CsCl-type MnNi, single lanthanum impurity atom by r²SCAN (remark: it replaces Mn) → heat of solution at saturation 2.63 eV, change of volume 17.2 Å³ per solute atom
LaFe9Si4 in I4/mcm, single silver impurity atom by r²SCAN (remark: it replaces Fe) → heat of solution at saturation 1.13 eV, change of volume 9.9 Å³ per solute atom
D03 FeCo3, single aluminum impurity atom by r²SCAN (remark: it replaces Co) → heat of solution at saturation -0.01 eV, change of volume 1.5 Å³ per solute atom
AgAu2 in Immm, dilute Mn solute by r²SCAN (remark: it replaces Ag) → heat of solution at saturation 0.21 eV, change of volume -1.5 Å³ per solute atom, solute moment 4.4 μB
Mo3Co2N in P4132, dilute Rh solute by r²SCAN (remark: it replaces Co) → heat of solution at saturation -0.22 eV, change of volume 2.7 Å³ per solute atom, solute moment 0.1 μB
Y5Ge3 in P63/mcm, single phosphorus impurity atom by r²SCAN (remark: it replaces Ge) → heat of solution at saturation 0.42 eV, change of volume -6.5 Å³ per solute atom
C15 TaCo2 in Fd-3m, dilute Si solute by r²SCAN (remark: it replaces Co) → heat of solution at saturation 0.16 eV, change of volume 0.5 Å³ per solute atom
Zr3Se in Pnma, dilute Al solute by r²SCAN (remark: it replaces Se) → heat of solution at saturation 0.39 eV, change of volume 5.1 Å³ per solute atom
Sr2Cu2O5 in Pbam, dilute Zn solute by r²SCAN (remark: it replaces Cu) → heat of solution at saturation 0.53 eV, change of volume 3.5 Å³ per solute atom
AlB2-type ZrB2, dilute oxygen substituting for boron by r²SCAN → heat of solution at saturation 5.50 eV, change of volume 5.2 Å³ per solute atom, strongest binding with a neighbouring vacancy 2.39 eV
CaGa4 in C2/m, single aluminum impurity atom by r²SCAN (remark: it replaces Ga) → heat of solution at saturation 0.05 eV, change of volume 0.2 Å³ per solute atom
D03 Cu3Al, single silver impurity atom by r²SCAN (remark: it replaces Cu) → heat of solution at saturation 0.56 eV, change of volume 6.5 Å³ per solute atom